According to rVV10, a sheet of Sc3CF3 [R-3] (1 layer) has a theoretical band gap of 0.00 eV.
According to GW (G₀W₀@r2SCAN), barium ruthenium fluoride (BaRuF6) [R-3m] has a theoretical band gap of 3.51 eV.
According to DFT (r2SCAN), Cr3Rh7 intermetallic [C2/m] has a theoretical band gap of 0.00 eV.
According to r2SCAN+D4, aluminum selenide (Al2Se5) [I4/m] (uniaxially strained by -2% along [100]) has a theoretical band gap of 1.88 eV.